First-principles data

crystal  symmetry  theory  result
BaY2S4  Cmcm  r2SCAN+rVV10 and r2SCAN  electron Frohlich coupling 1.71; electron polaron binding 61 meV; electron polaron mass 0.71 m_e; hole Frohlich coupling 2.26; hole polaron binding 82 meV; hole polaron mass 1.4 m_e
Cs4Mg3F10  Cmce  r2SCAN  electron Frohlich coupling 4.92; electron polaron binding 167 meV; electron polaron mass 1.9 m_e; hole Frohlich coupling 21.9; mean longitudinal polar phonon 32 meV
orthorhombic LaYO3  Pnma  r2SCAN  electron Frohlich coupling 5.81; mean longitudinal polar phonon 56 meV
half-Heusler LiAlSi  -  r2SCAN  electron Frohlich coupling 0.132; electron polaron binding 6.9 meV; electron polaron mass 0.27 m_e; hole Frohlich coupling 0.140; hole polaron binding 7.3 meV; hole polaron mass 0.27 m_e
Cu3PS4  I-42m  r2SCAN  electron Frohlich coupling 0.238; electron polaron binding 11 meV; electron polaron mass 0.64 m_e; hole Frohlich coupling 0.253; hole polaron binding 11 meV; hole polaron mass 0.69 m_e
CaPd(BO3)2  R-3  r2SCAN  electron Frohlich coupling 2.81; electron polaron binding 186 meV; electron polaron mass 6.2 m_e; hole Frohlich coupling 2.22; hole polaron binding 147 meV; hole polaron mass 3.5 m_e
BaSrBiSbO6  R3  r2SCAN  electron Frohlich coupling 1.88; electron polaron binding 105 meV; electron polaron mass 0.60 m_e; hole Frohlich coupling 3.33; hole polaron binding 190 meV; mean longitudinal polar phonon 54 meV
PrInO3  Pnma  r2SCAN  electron Frohlich coupling 1.74; electron polaron binding 105 meV; electron polaron mass 0.57 m_e; hole Frohlich coupling 3.12; hole polaron binding 191 meV; hole polaron mass 2.5 m_e
Sm3Au3Sb4  I-43d  r2SCAN+rVV10 and r2SCAN  electron Frohlich coupling 0.154; electron polaron binding 2.0 meV; electron polaron mass 0.27 m_e; hole Frohlich coupling 0.343; hole polaron binding 4.6 meV; hole polaron mass 1.2 m_e
NaSi2O4(OH)·H2O  Fdd2  r2SCAN  electron Frohlich coupling 2.35; electron polaron binding 201 meV; electron polaron mass 0.80 m_e; mean longitudinal polar phonon 83 meV
Ca2La2MgTi3O12  P1  r2SCAN  electron Frohlich coupling 3.03; electron polaron binding 237 meV; hole Frohlich coupling 4.78; hole polaron binding 383 meV
Rb2NiF6  Fm-3m  r2SCAN+U  electron Frohlich coupling 10.8; hole Frohlich coupling 19.1; mean longitudinal polar phonon 24 meV
AgBO2  I-42d  r2SCAN  electron Frohlich coupling 1.39; electron polaron binding 116 meV; electron polaron mass 0.62 m_e; mean longitudinal polar phonon 82 meV
antifluorite Li2Te  -  r2SCAN  electron Frohlich coupling 1.05; electron polaron binding 44 meV; electron polaron mass 0.43 m_e; hole Frohlich coupling 1.62; hole polaron binding 69 meV; hole polaron mass 1.2 m_e
Y3NbO7  P-1  r2SCAN  electron Frohlich coupling 4.56; electron polaron binding 343 meV; mean longitudinal polar phonon 70 meV
ZnInAlSe4  I-4  r2SCAN+rVV10 and r2SCAN  electron Frohlich coupling 0.469; electron polaron binding 14 meV; electron polaron mass 0.20 m_e; hole Frohlich coupling 0.949; hole polaron binding 29 meV
Cs3IO5  Cmcm  r2SCAN  electron Frohlich coupling 4.32; electron polaron binding 121 meV; electron polaron mass 1.8 m_e; hole Frohlich coupling 23.4; mean longitudinal polar phonon 26 meV